{"formula": "orthorhombic Nb3Rh2Ir3", "sg": "Pmmm", "case": "recoil-free γ-ray resonance absorption by iridium-193", "xc": "r2SCAN", "mean isomer shift δ with respect to metallic iridium [mm/s]": 0.98}
{"formula": "orthorhombic CrRhIr2", "sg": "Ama2", "case": "recoil-free γ-ray resonance absorption by iridium-193", "xc": "r2SCAN", "mean isomer shift δ with respect to metallic iridium [mm/s]": 0.74}
{"formula": "orthorhombic Mo2CrIr5", "sg": "Amm2", "case": "recoil-free γ-ray resonance absorption by iridium-193", "xc": "r2SCAN", "mean isomer shift δ with respect to metallic iridium [mm/s]": 0.75}
{"formula": "orthorhombic Cr2FeIr3", "sg": "Cmmm", "case": "recoil-free γ-ray resonance absorption by iridium-193", "xc": "r2SCAN", "mean isomer shift δ with respect to metallic iridium [mm/s]": 0.99}
{"formula": "tetragonal La2Ir4CuSn3", "sg": "P-4m2", "case": "recoil-free γ-ray resonance absorption by iridium-193", "xc": "r2SCAN", "mean isomer shift δ with respect to metallic iridium [mm/s]": -0.08}
{"formula": "orthorhombic Zr2TiIr3", "sg": "Imma", "case": "recoil-free γ-ray resonance absorption by iridium-193", "xc": "r2SCAN", "mean isomer shift δ with respect to metallic iridium [mm/s]": 1.19}
{"formula": "cubic AgIr5S8", "sg": "F-43m", "case": "recoil-free γ-ray resonance absorption by iridium-193", "xc": "r2SCAN", "mean isomer shift δ with respect to metallic iridium [mm/s]": -0.54}